First-principles data

[r2SCAN with HSE06 band edges] Ta2Si on Si(111), with Sb segregation (remark: this method failed its lab check): electron injection barrier = 0.41 eV, hole injection barrier = 0.71 eV
[DFT-r2SCAN] KZn(CO3)F (space group P-6c2): static dielectric constant ε0 = 6.5
[DFT-r2SCAN] Ca2RhCu3 (space group R-3m, no. 166) (remark: metallic, and in good metals electrons carry most of the heat): K/G = 2.42, longitudinal wave velocity = 4.76 km/s, transverse acoustic velocity = 2.46 km/s, mean sound speed = 2.75 km/s, Debye temperature TD = 319 K, κph,min = 0.82 W/m-K
[DFT-r2SCAN] monoclinic wolframite scandium orthoniobate (011) surface, terminated by O over Sc: surface energy per unit area = 1.29 J/m^2
[r2SCAN+rVV10] Ga3S4 (space group Imm2): total magnetic moment per atom = 0.00 μ_B/atom
[DFT-r2SCAN] Hf3P4 (211) surface (space group I-43d, no. 220): surface energy per unit area = 1.07 J/m^2
[DFT (LDA)] Bi2InSbTe6, (010) thin film, around 10 Å in thickness, indices relative to the ordered structure's axes, outermost Sb exchanged for V: density of states within about 0.2 eV of the Fermi energy = 0.662 states/eV per atom, spin polarisation of the electronic states near the Fermi level = 27.72 %, largest atomic spin magnetic moment = 2.303 μ_B
[r2SCAN+rVV10] CsHg3Bi (131) surface (space group Cmcm, no. 63): surface energy per unit area = 0.40 J/m^2
[DFT-r2SCAN] Si3C (space group P-4m2, no. 115) (remark: metallic, and in good metals electrons carry most of the heat): K/G = 1.35, longitudinal wave velocity = 9.81 km/s, transverse acoustic velocity = 5.99 km/s, mean sound speed = 6.61 km/s, Debye temperature TD = 804 K, κph,min = 2.0 W/m-K
[DFT-r2SCAN] NpCu5Al7 (space group Imm2, no. 44): electron occupation of the 3p subshell per aluminum atom = 2.3, centre of gravity of the occupied Al 3p states with respect to the Fermi energy = -4.01 eV
[DFT-r2SCAN] LuY3O6 (space group C2, no. 5): largest linear electro-optic coefficient = 0.21 pm/V, largest product of the cubed refractive index and the Pockels coefficient = 1.53 pm/V, max. EO figure of merit n³r/εr (εr parallel to the field) = 0.12 pm/V
[r2SCAN+rVV10] SnSbTe3 (space group P21/m, no. 11): ρλ along the worst axis = 32.2 ×10⁻¹⁶ Ω m²
[DFT-r2SCAN] Pd4Pt4Ag (space group I4/mmm, no. 139): Pd 4d PDOS at EF (states/eV/Pd atom) = 1.28, Pt 5d PDOS at EF (states/eV/Pt atom) = 1.65, Ag 4d PDOS at EF (states/eV/Ag atom) = 0.21
[DFT-r2SCAN] Rb2CdPuO6 (space group Fm-3m, no. 225): average net Bader charge per Rb atom = 0.86 e, average net Bader charge per Cd atom = 1.41 e, average net Bader charge per Pu atom = 2.73 e, average net Bader charge per O atom = -0.98 e
[r2SCAN + spin-orbit coupling] VCo4Pt (space group P6/mmm, no. 191): m_orb(Co) for M ∥ a = 0.067 μ_B, m_orb(Pt) for M ∥ a = 0.025 μ_B
[SevenNet-0 (machine-learned potential)] KAu3S2 (space group P-3m1): bulk modulus K = 11 GPa